## alpha-MgCl2 (R-3m, No. 166), 2D sheet, 1L nanosheet
PET-MAD-S 1.6+D3(BJ) (machine-learned potential) results
cleaving energy: 0.21 J/m²

## MgAuSn (P63mc, No. 186)
DFT (PBE) results
average DOS within approximately ±0.2 eV of the Fermi level: 0.351 states/eV per atom